DFT results

crystal & space group & functional & remark & mixing energy relative to CuAlO$_{2}$ and CuScO$_{2}$ in the R$\bar{3}$m structure [meV atom⁻¹] \\
\hline
Cu$_{3}$Sc$_{2}$AlO$_{6}$ & C2/m, monoclinic & r²SCAN-L & doubtful: it includes the strain energy of another functional's geometry & 30.94 \\